compound	symmetry	functional	result
tetragonal Ti2V2Ir intermetallic	I4/mmm, #139	r²SCAN	states at the Fermi level per eV per atom of its element (Ti 3d) 0.63; states at the Fermi level per eV per atom of its element (V 3d) 1.02; states at the Fermi level per eV per atom of its element (Ir 5d) 0.23
orthorhombic Sr2MnPt2 intermetallic	Immm, #71	r²SCAN	states at the Fermi level per eV per atom of its element (Sr 4d) 0.42; states at the Fermi level per eV per atom of its element (Mn 3d) 0.35; states at the Fermi level per eV per atom of its element (Pt 5d) 0.13
C14 W2Ni3Si	-	r²SCAN	states at the Fermi level per eV per atom of its element (W 5d) 0.79; states at the Fermi level per eV per atom of its element (Ni 3d) 0.63; states at the Fermi level per eV per atom of its element (Si 3p) 0.13
rhombohedral PdPt2Ga2 intermetallic	R-3m, #166	r²SCAN	states at the Fermi level per eV per atom of its element (Pd 4d) 0.16; states at the Fermi level per eV per atom of its element (Pt 5d) 0.17; states at the Fermi level per eV per atom of its element (Ga 4s) 0.033; states at the Fermi level per eV per atom of its element (Ga 4p) 0.16